Calculated properties

Sr2Pd2Ag (Immm, #71) | TM | cell volume: 240.6 Å³ | number of formula units Z: 2
Li3NbO4 (I-43m) | HSE06 hybrid DFT | cell volume (Z = 8): 590.3 Å³
HfZr2Rh3 (Immm, #71) | r²SCAN+rVV10 | unit cell volume: 212.4 Å³ | number of formula units Z: 2 | volume per atom: 17.70 Å³
Hf10PdC8S4 (P2/m, #10) | r2SCAN meta-GGA | unit cell volume (Z = 1): 328.7 Å³
Sn2GeSi3N8 (Pm, #6) | PET-OMat-S (machine-learned potential) | unit cell volume: 179.4 Å³ | number of formula units Z: 1 | volume per atom: 12.81 Å³
9R-BaRuO3 (R-3m, #166) | optB86b-vdW | cell volume (hexagonal axes, 45 atoms): 614.7 Å³
K2TaNbO6 (Cm, #8) | r²SCAN+rVV10 | conventional cell volume: 254.6 Å³ | number of atoms in the cell: 20
C11H13N2O2PS (P-1, #2) | r²SCAN+rVV10 | cell volume V (Z = 2): 581.4 Å³
NaCdI3 (R-3) | DFT (PBEsol) | conventional cell volume (hexagonal axes, 30 atoms): 1069 Å³
PbHCl (P63/mmc, #194) | DFT (PBE) | volume of the unit cell: 124.4 Å³ | number of formula units Z: 2
K4AgAuBi2 (C2/m, #12) | DFT (PBE) | conventional cell volume (Z = 2): 586.0 Å³
Ca3SiN3 (R-3, #148) | r2SCAN meta-GGA | unit-cell volume (hexagonal axes, Z = 6): 648.0 Å³
Al2CO (P-4m2, #115) | TM | unit-cell volume: 44.10 Å³ | number of formula units Z: 1
In2GaSe2S2 (P3m1, #156) | DFT-LDA | conventional cell volume (7 atoms): 172.3 Å³
CdB2S4 (I-4, #82) | DFT (PBE) | volume of the conventional unit cell: 243.5 Å³ | number of formula units Z: 2
In2S3 (C2/m, #12) | DFT-LDA | conventional cell volume (20 atoms): 515.6 Å³
Cs2S (Fm-3m, #225) | PET-OMat-S (machine-learned potential) | volume of the unit cell (12 atoms): 557.7 Å³
CrTiTaC3 (Imm2) | DFT (PBEsol) (remark: doubtful: it relaxed to a cell whose proportions differ from the given one's by over 8%) | unit cell volume (12 atoms): 117.9 Å³ | volume per atom: 9.824 Å³
AgNCO (Cm, #8) | r²SCAN+D3(BJ) | conventional cell volume (32 atoms): 443.0 Å³ | volume per atom: 13.84 Å³
MgTiB4 (P6/mmm, #191) | r2SCAN meta-GGA | volume of the unit cell: 54.42 Å³ | number of formula units Z: 1 | volume per atom: 9.070 Å³
PtHgS2 (P3m1, #156) | SCAN+rVV10 | cell volume (4 atoms): 91.99 Å³ | volume per atom: 23.00 Å³
Li2PaSnCl8 (P-1, #2) | r²SCAN+rVV10 | volume of the conventional unit cell: 324.7 Å³ | number of atoms in the cell: 12 | volume per atom: 27.06 Å³
Pa2O5 (Ima2, #46) | r²SCAN+rVV10 | cell volume V (Z = 4): 341.3 Å³ | volume per atom: 12.19 Å³
Mg4SeTe3 (Amm2, #38) | PET-OMAD-S+D3(BJ) (machine-learned potential) | unit-cell volume: 483.9 Å³ | number of formula units Z: 2
BaSrZr2O6 (P4/mmm, #123) | DFT (PBEsol) | unit-cell volume: 144.2 Å³ | number of atoms in the cell: 10
W2MoC3Si3 (I4mm, #107) | DFT (PBEsol) | unit-cell volume: 203.5 Å³ | number of formula units Z: 2
BiTaS3 (Pma2) | r²SCAN+rVV10 | unit cell volume (Z = 4): 427.2 Å³
ScNaO2 (R-3m) | vdW-DF-cx | unit cell volume (hexagonal axes, Z = 3): 170.4 Å³ | volume per atom: 14.20 Å³
CsLiHgSe2 (I-4m2, #119) | r2SCAN meta-GGA | unit cell volume: 288.7 Å³ | number of atoms in the cell: 10 | volume per atom: 28.87 Å³
AgNiSe4 (P2/c, #13) | r2SCAN meta-GGA | volume of the unit cell (12 atoms): 257.2 Å³ | volume per atom: 21.43 Å³
Pt2InS3 (P-3m1, #164) | HSE06 hybrid DFT | volume of the unit cell: 250.1 Å³ | number of atoms in the cell: 12
GeAs2CTe5 (P3m1, #156) | rev-vdW-DF2 | volume of the conventional unit cell: 225.1 Å³ | number of formula units Z: 1